Computed values

Crystal, Space group, Case, Method, Remark, Result
LiB6C, No. 38, (010)-oriented surface, r2SCAN, -, γ_surf 2.33 J m⁻²
tetragonal SiS2, I-42d, As on Si's site, r2SCAN with HSE06 band edges, -, ZPL position for hole capture by a center of charge -1 2.25 eV; structural relaxation energy after a defect of charge -1 captures a hole 0.58 eV; mean phonon energy ħω for hole capture at q = -1 36 meV; Huang–Rhys factor (lower bound) for hole capture in the -1 charge state 16.2; crossing-point barrier for nonradiative multiphonon hole capture by the center in charge state -1 1.19 eV; luminescence band maximum for radiative capture of a hole by the defect with charge -1 1.67 eV
PbCd5O2(OH)6F4, No. 1, -, r2SCAN+rVV10, -, formation enthalpy -1.51 eV/atom
yttrium scandium phosphide (YSc2P3), No. 71, -, r2SCAN, -, ρλ product along the least favorable axis 62.6 ×10⁻¹⁶ Ω m²
aluminum indium selenide (AlInSe4), No. 12, -, rVV10, doubtful: the cell and its end members may not have kept one structure, "E_mix (ref. InSe2 and AlSe2, both C2/m) 20.99 meV atom⁻¹"
Si0.7Be0.3O1.7–monolayer MoS2 interface, -, -, r2SCAN, a learned potential made the glass; this method failed its lab check, insulator mass density ρ 2.247 g/cc; optical dielectric constant of the insulator 2.228
intermetallic SrAuIn, No. 62, -, PBEsol, -, mean atomic volume 25.5 Å³ per atom
BaNiTe3, P21/m, -, "PET-MAD, harmonic, on a structure that the potential relaxed and DFT didn't", -, "MLIP-predicted lowest ω_opt(Γ) (< 0 if imaginary) 4 cm-1; highest zone-centre mode wavenumber from an ML force field neglecting LO/TO splitting 230 cm-1; phonon ω_min over cell-doubling q (ML potential, < 0 if imaginary) 3 cm-1; frequency of the most unstable phonon mode with a machine-learned interatomic potential (negative, or 0 if all modes are stable) 0 cm-1; maximum phonon frequency (machine-learning potential) 230 cm-1; ⟨ω_ph⟩ (ML potential) 109 cm-1"